First-principles data

HfPt2 in I4/mmm
functional: DFT-r2SCAN
unit cell volume: 103.0 Å³
number of formula units Z: 2
volume per atom: 17.17 Å³

Ag2CaTe2 in P-3m1
functional: HSEsol
unit cell volume: 133.1 Å³
number of formula units Z: 1

CuAu-ordered AsGa2Sb
functional: DFT-HSE06
unit cell volume: 103.4 Å³
number of formula units Z: 1

AgBr6Mn2Tl in C2/c
functional: r2SCAN+U+rVV10
unit cell volume: 1269 Å³
number of atoms in the cell: 40